ScIr₂Ge (I4/mmm, #139) was studied in BEEF-vdW (remark: doubtful: it includes the strain energy of another functional's geometry), where its ΔHf equals -0.66 eV atom⁻¹.